## rhombohedral La₆AgTe₈ in R3̄
r²SCAN+rVV10 results
energy above hull (E_hull): 119 meV per atom
cohesive energy (E_coh): 4.87 eV per atom
total density of states (TDOS) at EF: 0.45 per eV per atom
bare Sommerfeld coefficient: 15.8 mJ/(mol K²)
density ρ: 6.49 g/cm³
formation energy per atom including spin-orbit coupling: -1.622 eV per atom

## SrAuZnSi2 in I-4m2
r²SCAN results
energy above hull (E_hull): 17 meV per atom
cohesive energy (E_coh): 3.67 eV per atom
total density of states (TDOS) at EF: 0.22 per eV per atom
bare Sommerfeld coefficient: 2.60 mJ/(mol K²)
density ρ: 7.00 g/cm³
formation energy per atom including spin-orbit coupling: -0.479 eV per atom

## orthorhombic Sr₄Ga₃Al in Pmm2
r²SCAN results
energy above hull (E_hull): 34 meV per atom
cohesive energy (E_coh): 2.82 eV per atom
total density of states (TDOS) at EF: 0.80 per eV per atom
bare Sommerfeld coefficient: 15.12 mJ/(mol K²)
density ρ: 3.83 g/cm³

## orthorhombic SrCu₂In₅ in Immm
r²SCAN results
energy above hull (E_hull): 22 meV per atom
cohesive energy (E_coh): 2.96 eV per atom
total density of states (TDOS) at EF: 0.28 per eV per atom
bare Sommerfeld coefficient: 5.28 mJ/(mol K²)
density ρ: 7.14 g/cm³